DFT results

With HSE06, we obtain for CaGe₄O₉ (space group C2) a volume of the conventional unit cell (28 atoms) of 340.2 Å³.